First-principles data

| crystal | space group | functional | result |
|---|---|---|---|
| Mo1 W2 | Cmme, #67 | LAK | unit cell volume 194.5 Å³; number of formula units Z 4 |
| Ta2Re2S6TeSe | Cm | r²SCAN | unit-cell volume (24 atoms) 513.2 Å³ |
| sodium metasilicate | Cmc2₁, #36 | AM05 | unit-cell volume 314.1 Å³; number of formula units Z 4 |
| Li25Lu6Ir5 | Pmm2 | r²SCAN | unit-cell volume 713.2 Å³; number of formula units Z 1 |